Computed values

1. RbRaVS4 in P2_1/m, No. 11: r2SCAN+rVV10 electron mass (along b) 1.5 m_e, electron mass (at 17° from the normal to the ab plane) 3.5 m_e, electron mass (at 17° from a) 5.2 m_e
2. Cs2UNp2S6 in C2/m, 237Np Mössbauer spectrum: r2SCAN+rVV10 isomer shift against NpAl2 (Np) 19 mm/s
3. Na2AgAs in Cmcm, No. 63: DFT-r2SCAN static dielectric constant 16
4. TaN (10-10) [P-6m2] on cubic CsPbBr3 (100): r2SCAN+rVV10 (remark: this method failed a lab check: work of separation) work of separation 0.49 J/m²
5. Y3In4Al2 in C2/m, No. 12: DFT-PBEsol (remark: without LO-TO splitting) highest zone-center phonon 287 cm-1
6. YMg2Cr3S8 in R-3m, No. 166: DFT-r2SCAN magnetic moment 0.0 μB/atom
7. La3Pd3Cu in C2/m, No. 12: DFT-r2SCAN mean Bader basin volume (La) 23.3 Å³, mean Bader basin volume (Pd) 26.7 Å³, mean Bader basin volume (Cu) 17.9 Å³
8. Sr(H2SO4)(HSO4)2 in P-1, No. 2: DFT-HSE06 calculated least direct gap 8.13 eV, calculated band gap with spin-orbit coupling 8.09 eV
9. Mg3NiRh2Zn3 in P-62m: DFT-r2SCAN quadrupole coupling size (Ni) 2.01 MHz, highest NQR line (Ni) 1.01 MHz, field gradient Vzz (Rh) -6.26 ×10²¹ V/m², field gradient's asymmetry (Rh) 0.00, field gradient Vzz (Zn) 4.40 ×10²¹ V/m², field gradient's asymmetry (Zn) 0.57
10. La2GeTe in P4_2/mmc, No. 131: r2SCAN+rVV10 bulk modulus 57 GPa
11. Hf3Ti2Zn in Cmmm, No. 65: DFT-r2SCAN states at the Fermi level 0.91 per eV per atom
12. monolayer WS2 on TaS2: r2SCAN+rVV10 unrelaxed work of separation 0.299 J/m², spacing 3.311 Å, work function of the contact 6.138 eV, change of vacuum level on adding the sheet -0.330 eV
13. cassiterite (tin(IV) oxide), Ga_Sn-In_Sn complex: DFT-HSE06 (remark: shallow levels aren't counted) lowest stable charge -2 e
14. Ta2Pd3S8 in Pbam, No. 55: DFT-r2SCAN rms displacement at 298 K (Pd, a) 0.087 Å, rms displacement at 298 K (Pd, b) 0.088 Å, rms displacement at 298 K (Pd, c) 0.086 Å, rms displacement at 298 K (Ta, a) 0.081 Å, rms displacement at 298 K (Ta, b) 0.083 Å, rms displacement at 298 K (Ta, c) 0.073 Å
15. Ti2TaAl3 in Cmmm: DFT-r2SCAN calculated band gap with spin-orbit coupling 0.00 eV
16. ZnHf(SO4)3 in R3c: DFT-r2SCAN electron density of states mass 7.2 m_e, effective density of conduction states at 300 K 4.8e+20 per cm³, distance to the next conduction band 0.03 eV, hole mass 8.1 m_e, hole density of states mass 12 m_e, effective density of valence states at 300 K 1e+21 per cm³
17. CsK2TlCl4 in P2/m, No. 10: DFT-r2SCAN lowest optical phonon at the zone centre (negative if imaginary) 31.23 cm⁻¹, mean electronic relative permittivity 2.635, long-wavelength refractive index (mean over directions) 1.623
18. Ca3Ga2As4 in Pnnm, No. 58: DFT-r2SCAN elastic constant (C11) 60.9 GPa, elastic constant (C12) 31.6 GPa, elastic constant (C13) 31.0 GPa, elastic constant (C22) 108 GPa, elastic constant (C23) 36.5 GPa, elastic constant (C33) 118 GPa
19. La3Pd4Cu4 in Immm, No. 71: DFT-r2SCAN unscreened plasma energy of free electrons 3.33 eV, least unscreened plasma energy over polarisations 2.66 eV, lowest plasmon 9.66 eV, plasmonic quality −ε1/ε2 at 633 nm 0.03, sunlight absorbed by an opaque piece 44 %, daylight through a 10 nm film 29 %
20. Ni4B2S6O25 in P-3, No. 147: DFT-HSE06 calculated band gap 5.5 eV
21. VTi5C6 in C2/m, No. 12, +0.75% biaxial strain in the (100) plane: DFT-r2SCAN density of states within about 0.4 eV of the Fermi level 0.242 states/eV per atom, energy relative to the unstrained cell 1.978 meV/atom, mean in-plane stress, positive in tension 4.451 GPa
22. Ga2TeS2 in I4_1md, No. 109, S_i, in the growth that favours it most: r2SCAN+rVV10 with HSE06 band edges formation energy with Fermi level in mid gap 1.18 eV
23. CuTiPS5 in P-1, No. 2: r2SCAN+rVV10 shifted to the HSE06 gap calculated onset above band gap 0.39 eV, onset of direct absorption at 10 per μm 2.21 eV, direct absorption at 589 nm 3.2 per μm, efficiency of an ideal solar cell 0.5 μm thick by direct absorption 22.4 %
24. Mg2ZrN2 in P-3m1, No. 164: r2SCAN+rVV10 bulk modulus 121 GPa